- SrO2 in Pa-3: SevenNet-0 (machine-learned potential) lowest Γ-point phonon frequency excluding acoustic modes (imaginary reported as negative) 68.36 cm-1
- SnFe2Ge in P4/mmm: PET-OMat-S (machine-learned potential) lowest Γ-point phonon frequency excluding acoustic modes (imaginary reported as negative) 73.49 cm-1
- ZrCs2F6 in P-3m1: r²SCAN lowest Γ-point phonon frequency excluding acoustic modes (imaginary reported as negative) 56.69 cm-1, average ε∞ 2.254, directionally averaged long-wavelength refractive index 1.501, extraordinary minus ordinary refractive index -0.025
- NaKCsAs in P-3m1: HSE06 lowest Γ-point phonon frequency excluding acoustic modes (imaginary reported as negative) 34.10 cm-1
- mu-Ni7Ta6: PBEsol lowest Γ-point phonon frequency excluding acoustic modes (imaginary reported as negative) 63.49 cm-1
- Pt5Ag2 in I4/mmm, on the lattice of Ag2Ru5: r²SCAN lowest Γ-point phonon frequency excluding acoustic modes (imaginary reported as negative) 47.19 cm-1
- ZnSe in R3m: PBEsol lowest Γ-point phonon frequency excluding acoustic modes (imaginary reported as negative) 47.97 cm-1
- CuIrHf in Cmcm: PBEsol lowest Γ-point phonon frequency excluding acoustic modes (imaginary reported as negative) 85.22 cm-1